Calculated properties

According to DFT-r2SCAN, Ca2Sc3O6 (C2/m) has a conventional cell volume of 282.3 Å³ and a number of atoms in the cell of 22. According to DFT-PBEsol, KLaTi2O6 (I-42m) has a conventional cell volume of 233.5 Å³ and a number of formula units Z of 2. At the DFT-HSE06 level, CuSiAsSe (R3m) shows a conventional cell volume (hexagonal axes, 12 atoms) of 250.1 Å³ and a volume per atom of 20.84 Å³. According to SevenNet-l3i5 (machine-learned potential), In10SbP3As6 (P1) has a conventional cell volume (20 atoms) of 585.4 Å³ and a volume per atom of 29.27 Å³. At the rigid-ion Morse (force field) level, tetragonal ZrO2 (remark: doubtful) shows a conventional cell volume (Z = 2) of 66.03 Å³ and a volume per atom of 11.00 Å³. At the DFT-r2SCAN level, LaPtAl5 (P4/mmm) shows a conventional cell volume of 136.4 Å³ and a number of formula units Z of 1. At the r2SCAN+rVV10 level, Pt2Bi3Sb (Pm) shows a conventional cell volume (Z = 1) of 154.3 Å³. At the DFT-PBE level, Tm2Pt2Sn (P4/mbm) shows a conventional cell volume of 215.2 Å³, a number of atoms in the cell of 10 and a volume per atom of 21.52 Å³.